First-principles data

According to DFT-r2SCAN, Li10Pd2Au3 [P6/mmm] has a conventional cell volume of 216.6 Å³ and a number of formula units Z of 1. According to DFT-r2SCAN, FeIr3 [Cmmm, no. 65] has a unit-cell volume of 110.6 Å³ and a number of atoms in the cell of 8. At the r²SCAN+rVV10 level, Co3PtMn4 [Im-3m, no. 229] shows a unit-cell volume (Z = 2) of 197.8 Å³ and a volume per atom of 12.36 Å³. According to DFT-r2SCAN, CsNi3Ag5 [P6/mmm] has a conventional cell volume of 202.0 Å³ and a number of formula units Z of 1. According to DFT (LDA), In4SbN3 [P-43m, no. 215] has a cell volume of 150.4 Å³ and a number of atoms in the cell of 8. According to PW91, PtAu [P-6m2, no. 187] has a conventional cell volume (Z = 1) of 33.47 Å³. At the DFT-PBEsol level, fluorite-type tin dioxide shows a cell volume V of 132.1 Å³ and a number of formula units Z of 4. According to MACE-MPA-0 (machine-learned potential), Sr2BiNbO6 [C2/m, no. 12] has a conventional cell volume (Z = 2) of 307.2 Å³ and a volume per atom of 15.36 Å³. At the revPBE level, Ag8SiS6 [Pna21] (remark: it relaxed far from the starting structure) shows a cell volume V of 1293 Å³, a number of formula units Z of 4 and a volume per atom of 21.55 Å³. At the DFT-PBEsol level, TiHf2NbSi4 [Pmmm] shows a unit cell volume of 127.4 Å³, a number of formula units Z of 1 and a volume per atom of 15.93 Å³. According to DFT-r2SCAN, Pt6PbSb [P4/mmm, no. 123] has a cell volume V of 135.3 Å³, a number of atoms in the cell of 8 and a volume per atom of 16.91 Å³. According to DFT-PBEsol, Ga4NAs2Sb [I-4] has a volume of the conventional unit cell (Z = 2) of 327.3 Å³ and a volume per atom of 20.46 Å³. At the r²SCAN+SOC level, SrMgNiGa [R3m, no. 160] shows a conventional cell volume (hexagonal axes) of 278.7 Å³ and a number of atoms in the cell of 12. At the PET-OMat-S (machine-learned potential) level, Cs3TbF6 [Fm-3m, no. 225] shows a volume of the conventional unit cell (Z = 4) of 1029 Å³ and a volume per atom of 25.74 Å³. According to DFT (LDA), CaZnF4 [I41/amd, no. 141] has a conventional cell volume of 269.9 Å³ and a number of formula units Z of 4. According to DFT-PBEsol, CaIrO3-type gallium oxide has a unit cell volume of 185.3 Å³, a number of formula units Z of 4 and a volume per atom of 9.263 Å³. According to DFT-PBEsol, CoPt2 [C2/m, no. 12] has a unit cell volume (Z = 2) of 82.46 Å³. At the DFT-PBEsol level, In2Al5As6P [R3m, no. 160] shows a volume of the conventional unit cell (hexagonal axes) of 1004 Å³ and a number of atoms in the cell of 42. According to AM05, NiAgAl [Cmcm, no. 63] has a volume of the unit cell (Z = 4) of 165.4 Å³ and a volume per atom of 13.78 Å³. According to DFT-PBEsol, Sc3PtIn2 [P4/mmm, no. 123] has a unit cell volume (6 atoms) of 121.5 Å³. According to WC, SnGe5Si2 [R3m, no. 160] has a cell volume (hexagonal axes) of 578.0 Å³ and a number of formula units Z of 3. At the DFT-HSE06 level, SrCaIr2Fe2Ge4 [C222, no. 21] shows a unit-cell volume of 367.2 Å³, a number of formula units Z of 2 and a volume per atom of 18.36 Å³. At the DFT-r2SCAN level, LiP [P21/c] shows a volume of the unit cell of 250.6 Å³ and a number of formula units Z of 8. At the DFT-HSE06 level, B2O3 [P41212] shows a cell volume V of 283.4 Å³ and a number of atoms in the cell of 20. According to DFT-r2SCAN, BaSrSi [Pnma, no. 62] has a unit cell volume of 434.0 Å³ and a number of atoms in the cell of 12. At the DFT-r2SCAN level, Hf3MoN6 [P21/m, no. 11] shows a volume of the unit cell (20 atoms) of 250.8 Å³. At the DFT-r2SCAN level, MgCuO2 [R3m, no. 160] shows a unit cell volume (hexagonal axes) of 138.3 Å³ and a number of formula units Z of 3. At the DFT-PBEsol level, Au3CuSn4 [P2/m, no. 10] shows a unit-cell volume (Z = 1) of 172.0 Å³. At the BLYP level, Nb2SnO6 [C2/m, no. 12] shows a conventional cell volume (18 atoms) of 277.7 Å³. According to DFT-HSE06, Ni2AuTe6 [P-31m] has a unit cell volume of 214.2 Å³ and a number of atoms in the cell of 9. According to DFT-r2SCAN, GdCuZn2P3 [P63/mmc, no. 194] has a unit-cell volume of 264.9 Å³, a number of formula units Z of 2 and a volume per atom of 18.92 Å³. At the r²SCAN+SOC level, MgRhZnGa [F-43m] shows a unit-cell volume of 233.8 Å³ and a number of formula units Z of 4.